Simulation summary

* F12K2Ni3Pd in R-3m, no. 166: r2SCAN+U electron effective mass m* 8.30 m₀
* CaSi2B2O8 in P-1: r²SCAN electron effective mass m* 0.97 m₀
* EuO3Se in Pnma, no. 62: r²SCAN electron effective mass m* 3.30 m₀
* ScPSe2S2 in P-1: r2SCAN+rVV10 electron effective mass m* 0.96 m₀
* N2O in Pnma, no. 62: r2SCAN+rVV10 electron effective mass m* 2.10 m₀
* CdHgS8Si2Tl4 in P-42m, no. 111: vdW-DF-cx electron effective mass m* 0.42 m₀
* LiRb3S8U3 in R-3m, no. 166: r2SCAN+rVV10 electron effective mass m* 4.50 m₀
* HNa2P in Cmcm, no. 63: r²SCAN electron effective mass m* 0.34 m₀
* Ge2SeTe in Pmn21, no. 31: r2SCAN+rVV10 electron effective mass m* 0.36 m₀
* Mg6O8VZn in P4/mmm, no. 123: r2SCAN+U electron effective mass m* 0.37 m₀
* HS2V in R3m, no. 160, [1-100] axis strained by +3%, remaining dimensions unchanged: r2SCAN-L (remark: doubtful) electron effective mass m* 1.71 m₀
* AgAsO3 in R-3: r²SCAN electron effective mass m* 0.29 m₀